Calculated properties

## monoclinic Cu1 La1 Se2 (P2₁/c)
r2SCAN, with faces that a learned potential relaxed and DFT didn't results
formation energy of a 5 nm particle, from slabs that a learned potential relaxed and DFT didn't: -1.421 eV per atom

## amorphous indium tin germanium oxide (Sn/(In+Sn+Ge) = 0.39, Ge/(In+Sn+Ge) = 0.22)
r2SCAN+rVV10 results
remark: a learned potential made the glass
mean Born charge (Ge): 3.59 e
mean Born charge (In): 3.36 e
mean Born charge (O): -2.04 e
mean Born charge (Sn): 4.07 e

## MnFe6Ge6 (P6/mmm)
r2SCAN results
remark: without LO-TO splitting
highest zone-center phonon: 333 cm⁻¹

## InTi5Te8 (C2/m)
r2SCAN+rVV10 results
magnetisation: 0.13 T
spin polarisation at Fermi level: 31 %

## trigonal Cl6 Cs1 Rb1 Zr1 (P-31c)
r2SCAN+rVV10 results
electron mass (in the ab plane): 22 m_e
electron mass (along c): 15 m_e

## trigonal Ir2 Sc2 Zr1 (P-3m1)
r2SCAN results
nearest neighbours (Zr–Ir): 2.75 Å
nearest neighbours (Sc–Ir): 2.80 Å

## triclinic Ag1 B2 Cd2 O6 (P-1)
r2SCAN results
electron density of states mass: 8.5 m_e
effective density of conduction states at 300 K: 6.2e+20 per cm³
distance to the next conduction band of its spin: 2.42 eV
hole mass: 8.9 m_e
hole density of states mass: 7.4 m_e
effective density of valence states at 300 K: 5.1e+20 per cm³

## monoclinic Co1 Ge4 Ir2 (C2/m)
r2SCAN results
resistivity times mean free path along worst axis: 29.9 ×10⁻¹⁶ Ω m²

## monoclinic Li3 Mn1 S6 Ti2 (C2/m)
r2SCAN results
distance to the next valence band of its spin: 0.34 eV

## orthorhombic Eu2 Mo3 O12 (Pba2)
r2SCAN results
electrons per atom (filled shells, Eu 5d): 1.1
band centre from the valence band top (filled shells, Eu 5d): -2.85 eV
electrons per atom (filled shells, Eu 4f): 6.1
band centre from the valence band top (filled shells, Eu 4f): -0.78 eV
electrons per atom (filled shells, Mo 4d): 3.4
band centre from the valence band top (filled shells, Mo 4d): -3.67 eV

## trigonal Cl9 Cs3 Ge2 Sn1 (P-3m1)
r2SCAN+rVV10 results
nearest neighbours (Ge–Cl): 2.61 Å
nearest neighbours (Sn–Cl): 2.75 Å
nearest neighbours (Cs–Cl): 3.73 Å

## 2H-WSeS, temperature: 300
Boltzmann equation in r2SCAN+rVV10 results
mean lattice thermal conductivity in r2SCAN with dispersion forces at 300 K: 59.6 W/(m K)
lattice thermal conductivity in its worst direction at 300 K by the Boltzmann equation in r2SCAN: 3.24 W/(m K)
ratio of the best direction's lattice thermal conductivity to the worst's at 300 K by the Boltzmann equation in r2SCAN: 27.09
mean width of the phonons, as a share of their frequency, at 300 K by the Boltzmann equation in r2SCAN: 0.17 %
share of the lattice thermal conductivity that is tunnelling between modes at 300 K by the Boltzmann equation in r2SCAN: 0.02 %